Calculated properties

Within r2SCAN, Mg5Zn3 (P63/mcm) is found to have a Drude plasma energy ħΩ_p of 5.04 eV, a vF,rms of 8.88 ×10⁵ m/s, a ρ·λ of 18.4 ×10⁻¹⁶ Ω m², a minimum plasma frequency of 4.93 eV, a maximum plasma frequency of 5.25 eV and a ρλ along the most favorable axis of 17.0 ×10⁻¹⁶ Ω m².
ScAgIn2 (P4/mmm) was studied in r2SCAN, where its Drude plasma energy ħΩ_p equals 5.80 eV, its vF,rms equals 7.00 ×10⁵ m/s, its ρ·λ equals 10.9 ×10⁻¹⁶ Ω m², its minimum plasma frequency equals 5.52 eV, its maximum plasma frequency equals 5.94 eV and its ρλ along the most favorable axis equals 10.3 ×10⁻¹⁶ Ω m².
Yb2RuH6 (Fm-3m) was studied in r2SCAN, where its Drude plasma energy ħΩ_p equals 0.70 eV, its vF,rms equals 0.96 ×10⁵ m/s and its ρ·λ equals 163 ×10⁻¹⁶ Ω m².
Within r2SCAN, Ba3Zn4Si4 (Immm) is found to have a Drude plasma energy ħΩ_p of 2.29 eV, a vF,rms of 4.37 ×10⁵ m/s, a ρ·λ of 45.3 ×10⁻¹⁶ Ω m², a minimum plasma frequency of 1.19 eV, a maximum plasma frequency of 2.88 eV and a ρλ along the most favorable axis of 29.6 ×10⁻¹⁶ Ω m².
LaCoRuSi2 (I-4m2) was studied in r2SCAN, where its Drude plasma energy ħΩ_p equals 3.90 eV, its vF,rms equals 4.09 ×10⁵ m/s, its ρ·λ equals 15.3 ×10⁻¹⁶ Ω m², its minimum plasma frequency equals 3.09 eV, its maximum plasma frequency equals 5.16 eV and its ρλ along the most favorable axis equals 9.73 ×10⁻¹⁶ Ω m².
Within r2SCAN, Ti2MnSi2 (Immm) is found to have a Drude plasma energy ħΩ_p of 2.08 eV, a vF,rms of 2.91 ×10⁵ m/s, a ρ·λ of 35.0 ×10⁻¹⁶ Ω m², a minimum plasma frequency of 1.76 eV, a maximum plasma frequency of 2.35 eV and a ρλ along the most favorable axis of 25.7 ×10⁻¹⁶ Ω m².
Within r2SCAN, SrZn4Ga3 (P4/mmm) is found to have a Drude plasma energy ħΩ_p of 5.74 eV, a vF,rms of 8.69 ×10⁵ m/s, a ρ·λ of 13.6 ×10⁻¹⁶ Ω m², a minimum plasma frequency of 4.75 eV, a maximum plasma frequency of 6.18 eV and a ρλ along the most favorable axis of 11.9 ×10⁻¹⁶ Ω m².
Within r2SCAN, Ba2Au5Sn3 (Ibam) is found to have a Drude plasma energy ħΩ_p of 3.05 eV, a vF,rms of 4.60 ×10⁵ m/s, a ρ·λ of 26.4 ×10⁻¹⁶ Ω m², a minimum plasma frequency of 2.55 eV, a maximum plasma frequency of 3.38 eV and a ρλ along the most favorable axis of 20.4 ×10⁻¹⁶ Ω m².